{"compound": "zinc-blende BP", "space_group": "F-43m", "system": "+2.4% uniaxial strain along [001], other dimensions held", "method": "r2SCAN", "electron effective mass m* [m₀]": 0.30, "measured": "unstrained BP (zincblende, F-43m): electron mass = 0.67 m_e (300 K)"}
{"compound": "ZnBeS2", "space_group": "P-4m2, #115", "system": "-3.6% [100] uniaxial strain", "method": "LDA", "electron effective mass m* [m₀]": 0.39}
{"compound": "3C-SiC", "space_group": "F-43m", "system": "+2% uniaxial strain along [110], other dimensions held", "method": "PBEsol", "electron effective mass m* [m₀]": 0.30, "measured": "unstrained SiC (3C, F-43m): electron mass = 0.32 m_e (conductivity)"}
{"compound": "Ca3NSb", "space_group": "Pm-3m", "method": "PBE", "electron effective mass m* [m₀]": 0.15}
{"compound": "sphalerite ZnTe", "system": "-1% equibiaxial strain in (001)", "method": "LAK", "electron effective mass m* [m₀]": 0.12, "measured": "unstrained ZnTe (cubic (Td), F-43m): electron mass = 0.12 m_e (single crystal)"}
{"compound": "Al2BiLaO6", "space_group": "R32, #155", "system": "applied [1-100]–[0001] shear of +1.12%", "method": "WC", "remark": "doubtful: the cells may differ in a second way, such as a distortion that only some of them made, so their differences needn't come from the stated change", "electron effective mass m* [m₀]": 0.31}
{"compound": "Ga2CaAs2", "space_group": "R-3m, #166", "method": "r2SCAN+rVV10", "electron effective mass m* [m₀]": 0.23}
{"compound": "Na2In2SeS3", "space_group": "Cm", "method": "PBEsol", "remark": "doubtful", "electron effective mass m* [m₀]": 0.38}